CdZn7Se8 [F-43m], F incorporated on the Se sublattice, atomic position 16e: 0.87, 0.87, 0.87; r2SCAN with HSE06 band edges; full width at half maximum of the emission band at 300 K for hole capture at charge -1: 0.39 eV
CsRbSnTeS2 [C2/m]; r2SCAN+rVV10; pressure coefficient of the band gap dE_g/dP: 27.9 meV/GPa; theoretical volume deformation potential of the band gap a_V: -0.42 eV; theoretical dE_g^dir/d ln V: 0.52 eV; bulk modulus under hydrostatic loading: 15.1 GPa